| Compound | Space group | Functional | Average platinum spin moment with its induced spin polarisation included [μ_B] |
|---|---|---|---|
| Al1 O6 Pt1 Sr2 | R-3m | r²SCAN | 0.94 |